{"compound": "Ru2ZrAl", "space_group": "P4/mmm", "method": "DFT-r2SCAN", "cell volume (4 atoms) [Å³]": 61.12}
{"compound": "FrAlHBr3", "space_group": "Pnma", "method": "HSE06+D3", "cell volume [Å³]": 796.1, "number of formula units Z": 4}
{"compound": "K2Ga2O(BO3)2", "space_group": "P321", "method": "DFT-r2SCAN", "cell volume [Å³]": 554.6, "number of atoms in the cell": 39}
{"compound": "rhombohedral CsLaTeS", "space_group": "R3m", "method": "r2SCAN+rVV10", "cell volume (hexagonal axes) [Å³]": 445.7, "number of formula units Z": 3}
{"compound": "rhombohedral AlGeS2", "space_group": "R-3m", "method": "DFT-r2SCAN", "cell volume (hexagonal axes) [Å³]": 237.2, "number of formula units Z": 3}
{"compound": "tetragonal MgPbO2", "space_group": "P4mm", "method": "SevenNet-0+D3(BJ) (machine-learned potential)", "cell volume [Å³]": 67.87, "number of atoms in the cell": 4, "volume per atom [Å³]": 16.97}
{"compound": "monoclinic Zr2SeS", "space_group": "Pc", "method": "optB88-vdW", "cell volume [Å³]": 153.4, "number of formula units Z": 2}
{"compound": "orthorhombic Au2HgSiS2Se2", "space_group": "Fmm2", "method": "PET-OMat-S+D3(BJ) (machine-learned potential)", "cell volume (32 atoms) [Å³]": 751.1}
{"compound": "monoclinic FrTl2NbSe3S", "space_group": "Cm", "method": "PET-MAD-S 1.6 (machine-learned potential)", "cell volume (Z = 2) [Å³]": 552.5}
{"compound": "hexagonal YAuSi", "space_group": "P6_3mc", "method": "DFT-r2SCAN", "cell volume [Å³]": 123.9, "number of atoms in the cell": 6}
{"compound": "InSb3STe5", "space_group": "Cm", "method": "rVV10", "cell volume (Z = 2) [Å³]": 648.4}
{"compound": "rhombohedral InAlTe2", "space_group": "R-3m", "method": "PET-MAD-S 1.6 (machine-learned potential)", "cell volume (hexagonal axes) [Å³]": 343.2, "number of formula units Z": 3, "volume per atom [Å³]": 28.60}